With MS-PBEl, we obtain for Cs2SN2 [R-3m] a cell volume V (hexagonal axes) of 479.1 Å³ and a number of atoms in the cell of 15.